Simulation summary

crystal; space group; system; functional; remark; result; experiment
Sm₂O₂Te; I4/mmm, tetragonal; -; r²SCAN+rVV10; -; "mass density 7.55 g/cm3; E_hull (compound itself excluded from the hull) -172 meV atom⁻¹"; -
Hf(101̄1)/GaAs(110) contact; -; -; r²SCAN+rVV10 with HSE06 band edges; this method failed a lab check: a barrier's change between two metals on one substrate; "n-type Schottky barrier 0.42 eV; p-type Schottky barrier 0.89 eV"; Hf on GaAs: Schottky barrier for electrons 0.72 eV (300 K, n-type), Schottky barrier for holes 0.68 eV (300 K, p-type, chemically etched surface, orientation unknown, photoresponse)
fluorite CaF₂; -; Na–Na defect pair (Na_Ca–Na_Ca); r2SCAN meta-GGA; -; "binding energy (positive if bound) for Na_Ca⁰ + Na_Ca⁰ → (Na_Ca-Na_Ca)⁰ 0.17 eV; binding energy (positive if bound) for Na_Ca⁻ + Na_Ca⁰ → (Na_Ca-Na_Ca)⁻ 0.23 eV; binding energy (positive if bound) for Na_Ca⁻ + Na_Ca⁻ → (Na_Ca-Na_Ca)²⁻ -0.53 eV"; -
Sc4Ni2CuZn; R-3m; -; r2SCAN meta-GGA; -; "partial DOS of Sc 3d states at E_F per eV and Sc atom 0.64; partial DOS of Ni 3d states at E_F per eV and Ni atom 0.43; partial DOS of Cu 3d states at E_F per eV and Cu atom 0.11; partial DOS of Zn 3d states at E_F per eV and Zn atom 0.015"; -
BaIr₄Sn₂Sb₁₀; C2/m, monoclinic; -; r²SCAN+rVV10; -; "shear modulus G 71 GPa; elastic modulus 175 GPa"; -
nalipoite (NaLi₂PO₄); -; -; HSE06 hybrid DFT; -; "computed smallest direct band-gap energy E_g,dir 7.25 eV; computed E_g (with SOC) 7.24 eV"; -
La5Ni2Te; I4/mcm; -; r2SCAN meta-GGA; -; DOS(E_F) (with SOC) 0.90 per eV per atom; -
CsHgHF₆; Cm, monoclinic; -; r2SCAN meta-GGA; -; ΔE_f -1.70 eV atom⁻¹; -
Mg4RhPd3; R-3m; -; r2SCAN meta-GGA; -; "ħω_p (intraband, unscreened) 5.35 eV; energy of the lowest-lying plasmon 15.14 eV; LSPR quality factor −ε′/ε″ (λ = 633 nm) 0.54; α_s (opaque sample) 33 %; T_vis of a 10 nm film 31 %; energy width ΔE of the hyperbolic window 0.00 eV"; -
hexagonal Li2O2; P63/mmc; -; AFQMC on cohesion (with the RPA's size correction); -; "cohesive energy from auxiliary-field quantum Monte Carlo 3.75 eV atom⁻¹; fraction of the cohesive energy due to electron correlation 45.2 %"; -
Ti₆Nb₃Pd; P2₁/m, monoclinic; -; r2SCAN meta-GGA; -; maximum integrated spin magnetization within an atomic sphere 0.74 μ_B; -
Rb₂AcScS₄; P2/m, monoclinic; -; r²SCAN+rVV10; -; "hull distance 70 meV atom⁻¹; cohesive energy (E_coh) 4.79 eV atom⁻¹; mass density 4.18 g/cm3; formation energy with SOC -2.034 eV atom⁻¹"; -